Computed values

| Formula | Symmetry | Method | Result |
|---|---|---|---|
| TaMoN2 (tantalum molybdenum nitride) | Pmm2 | optPBE-vdW | unit cell volume 42.77 Å³; number of formula units Z 1 |
| chalcopyrite copper aluminum diselenide | - | HSE06 hybrid DFT | volume of the unit cell 348.5 Å³; number of formula units Z 4 |
| intermetallic PdBi2 | I4/mcm | r2SCAN meta-GGA | volume of the conventional unit cell (12 atoms) 294.2 Å³ |
| intermetallic Li2Ga | P63/mmc | PET-MAD-S 1.6 (machine-learned potential) | cell volume (Z = 2) 94.98 Å³ |
| magnesium gallate (MgGa2O4) | P2/c | HSE06 hybrid DFT | unit-cell volume 282.8 Å³; number of atoms in the cell 28; volume per atom 10.10 Å³ |
| Sb2GaN3 | P3m1 | DFT (PBEsol) | unit cell volume 201.1 Å³; number of formula units Z 2 |
| Li2ZnGeS4 | I-42m | r2SCAN meta-GGA | unit cell volume 315.1 Å³; number of atoms in the cell 16 |
| ordered PbSe0.5Te0.5 | P4/mmm | PET-MAD-S 1.6 (machine-learned potential) | volume of the unit cell (4 atoms) 130.0 Å³; volume per atom 32.49 Å³ |
| SrRhHgGa2 | P4/mmm | r2SCAN meta-GGA | cell volume V 119.3 Å³; number of atoms in the cell 5; volume per atom 23.85 Å³ |
| platinum diselenide (PtSe2) | P-3m1 | DFT (PBEsol) | unit-cell volume 59.49 Å³; number of atoms in the cell 3 |
| Nb4ZnGeC2 | P-6m2 | r2SCAN meta-GGA | conventional cell volume (Z = 1) 115.7 Å³; volume per atom 14.46 Å³ |
| rhodium monoarsenide (RhAs) | Pnma | PET-OMAD-S (machine-learned potential) | cell volume V (Z = 4) 122.7 Å³; volume per atom 15.34 Å³ |